First-principles data

Sc3CoIn2 (space group P4/mmm) | r2SCAN | cell volume (Z = 1) 120.9 Å³ | volume per atom 20.14 Å³
Cs2KMoBrCl5 (space group I4mm) | r2SCAN | cell volume (Z = 2) 652.6 Å³
rubidium zinc fluoride Rb3ZnF6 (space group I4/m) | r2SCAN | cell volume (Z = 2) 361.0 Å³
titanium oxide TiO2 (space group P3221) | PBEsol | cell volume 177.3 Å³ | number of atoms in the cell 9
SiSSe (space group P3m1) | PET-OMat-S+D3(BJ) (machine-learned potential) | cell volume (3 atoms) 59.44 Å³ | volume per atom 19.81 Å³
CdSiS3 (space group R-3) | PET-OMat-S+D3(BJ) (machine-learned potential) | cell volume (hexagonal axes, 30 atoms) 560.5 Å³
beryllium cadmium zinc telluride BeCd2ZnTe4 (space group R3m) | PBEsol | cell volume (hexagonal axes) 706.3 Å³ | number of atoms in the cell 24 | volume per atom 29.43 Å³
titanium manganese arsenide TiMn3As4 (space group P63/mmc) | r2SCAN | cell volume 276.0 Å³ | number of atoms in the cell 16
radium lead fluoride Ra2PbF6 (space group Immm) | r2SCAN | cell volume 363.1 Å³ | number of formula units Z 2
NbIr2Co (space group P4/mmm) | PET-OMat-S (machine-learned potential) | cell volume (4 atoms) 56.98 Å³
thorium nitride Th3N4 (space group R-3m) | PET-OMat (a learned potential that was trained on PBE), at its own relaxed structure and not DFT's | cell volume (hexagonal axes) 358.5 Å³ | number of formula units Z 3 | volume per atom 17.07 Å³
Al5BN6 (space group P3m1) | SevenNet-0 (machine-learned potential) | cell volume 118.8 Å³ | number of formula units Z 1 | volume per atom 9.898 Å³
KCaF3 (space group Pm-3m) | MS2 | cell volume (5 atoms) 87.31 Å³
intermetallic Pt2Cu3Ag3 (space group Fmmm) | PET-OMAD-S (machine-learned potential) | cell volume (32 atoms) 456.6 Å³
tin silicide SnSi3 (space group P3m1) | GFN1-xTB (tight binding) | cell volume (4 atoms) 96.47 Å³
Cd2SSe3Sn (space group P1) | HSE06 | cell volume (Z = 1) 199.5 Å³ | volume per atom 28.50 Å³
intermetallic YMg2Al (space group F-43m) | r2SCAN | cell volume 356.5 Å³ | number of atoms in the cell 16
GeSiN2O (space group Cc) | PBE | cell volume 263.7 Å³ | number of atoms in the cell 20
CrFe3Mn2O24P6 (space group P1) | r2SCAN+U | cell volume 433.1 Å³ | number of formula units Z 1
CGeSi6 (space group R3m) | PBEsol | cell volume (hexagonal axes) 432.5 Å³ | number of formula units Z 3
barium tin fluoride BaSnF6 (space group Fm-3m) | HSE06 | cell volume 758.8 Å³ | number of atoms in the cell 32
strontium iron vanadium oxide Sr3Fe2VO9 (space group P-3m1) | r2SCAN+U | cell volume 174.0 Å³ | number of atoms in the cell 15
BaLi2SSe2SiTe (space group Cm) | r2SCAN | cell volume (16 atoms) 420.7 Å³
intermetallic TiTa2Nb2 (space group C2/m) | PET-OMat-S (machine-learned potential) | cell volume 180.7 Å³ | number of atoms in the cell 10